r2SCAN gives the Au-Zn-Ga compound AuZnGa [P-62m] a unit cell volume (9 atoms) of 150.0 Å³.

MACE-MPA-0 (machine-learned potential) predicts that SrPbNb2O6 (strontium lead niobium oxide) [Fm-3m] has a conventional cell volume of 552.7 Å³, a number of atoms in the cell of 40 and a volume per atom of 13.82 Å³.

PBEsol gives zinc-blende AlAs [F-43m] a unit cell volume of 183.4 Å³, a number of formula units Z of 4 and a volume per atom of 22.93 Å³.

SCAN+rVV10 predicts that BaCaTaNbO6 [F-43m] has a unit cell volume of 526.4 Å³ and a number of formula units Z of 4.

r2SCAN gives gamma-SnF2 a cell volume of 220.1 Å³ and a number of formula units Z of 4.

PBE predicts that Na4WO5 (sodium tungsten oxide) [I4] has a volume of the conventional unit cell of 265.0 Å³ and a number of formula units Z of 2.

rev-vdW-DF2 gives Pb2Sn2TeSSe2 [Cm] a cell volume V of 456.9 Å³ and a number of formula units Z of 2.

rev-vdW-DF2 predicts that CoBr2 [P-3m1] has a unit cell volume (Z = 1) of 71.19 Å³.

r2SCAN gives Mo3Re3Si2B [P-62m] a unit cell volume (9 atoms) of 119.4 Å³.

r2SCAN predicts that ScAlF6 [R-3] has a unit cell volume (hexagonal axes) of 312.0 Å³ and a number of formula units Z of 3.

r2SCAN predicts that V5RhGa2 [P-4m2] has a unit cell volume of 107.1 Å³, a number of atoms in the cell of 8 and a volume per atom of 13.39 Å³.

PBEsol gives the Ca-Au-Al compound CaAu4Al8 [I4/mmm] a volume of the conventional unit cell (Z = 2) of 449.3 Å³.

r2SCAN+U gives WO(BO3) [Cmm2] a conventional cell volume of 300.2 Å³ and a number of formula units Z of 4.

PET-OMat-S (machine-learned potential) predicts that Ba2NiSi3 (barium nickel silicide) [P-62m] has a unit cell volume (18 atoms) of 445.1 Å³.

r2SCAN gives fluorite-type CuAl2 [Fm-3m] a unit cell volume of 188.3 Å³ and a number of atoms in the cell of 12.

MACE-MPA-0 (machine-learned potential) gives KLaTiO4 (potassium lanthanum titanium oxide) [P4/nmm] a volume of the conventional unit cell (Z = 2) of 204.7 Å³ and a volume per atom of 14.62 Å³.

rev-vdW-DF2 predicts that rocksalt CdTe (remark: doubtful) has a cell volume V (8 atoms) of 224.3 Å³ and a volume per atom of 28.04 Å³.

r2SCAN predicts that ReAlGe (rhenium aluminum germanide) [P4/nmm] has a unit cell volume of 172.0 Å³, a number of atoms in the cell of 12 and a volume per atom of 14.33 Å³.

PBEsol predicts that CdZnSe2 [P-4m2] has a volume of the conventional unit cell of 100.7 Å³ and a number of atoms in the cell of 4.

PBEsol predicts that the Sc-Hf-Zr compound Sc2Hf2Zr [R-3m] has a unit cell volume (hexagonal axes) of 333.7 Å³, a number of atoms in the cell of 15 and a volume per atom of 22.25 Å³.

r2SCAN gives the Zr-Ti-V-Ir compound ZrTi3V6Ir2 [R3m] a unit cell volume (hexagonal axes) of 550.0 Å³ and a number of formula units Z of 3.

PBEsol predicts that Hg3SeTe2 [I-4m2] (remark: doubtful) has a unit cell volume of 392.5 Å³ and a number of atoms in the cell of 12.

r2SCAN gives Ba3Be2As4 [C2/m] a conventional cell volume of 477.6 Å³, a number of formula units Z of 2 and a volume per atom of 26.53 Å³.

HSE06 predicts that D022 NbAl3 has a volume of the conventional unit cell (8 atoms) of 125.8 Å³ and a volume per atom of 15.72 Å³.

PBEsol gives Nb2Se5 (niobium selenide) [Pmmn] a unit cell volume of 407.9 Å³ and a number of formula units Z of 2.

PET-OMat-S (machine-learned potential) predicts that ordered Si0.2Ge0.8 [R3m] has a unit cell volume (hexagonal axes, 30 atoms) of 693.2 Å³.

PBEsol predicts that Tl2CrF6 (thallium chromium fluoride) [P-3m1] has a conventional cell volume of 139.3 Å³, a number of atoms in the cell of 9 and a volume per atom of 15.48 Å³.

r2SCAN gives SrCa3Li2 [P4mm] a conventional cell volume (6 atoms) of 228.1 Å³ and a volume per atom of 38.02 Å³.

MACE-MPA-0 (machine-learned potential) predicts that BaCe2O4 [Cmcm] has a volume of the unit cell of 490.8 Å³ and a number of atoms in the cell of 28.

PET-OMAD-S (machine-learned potential) predicts that Ti6InGaN2 [P4/mmm] has a conventional cell volume of 138.4 Å³, a number of formula units Z of 1 and a volume per atom of 13.84 Å³.

PBEsol gives TaRuGe [P-6m2] a unit cell volume of 45.18 Å³, a number of atoms in the cell of 3 and a volume per atom of 15.06 Å³.

r2SCAN predicts that MgNiCu14 [Amm2] has a unit cell volume of 373.8 Å³ and a number of formula units Z of 2.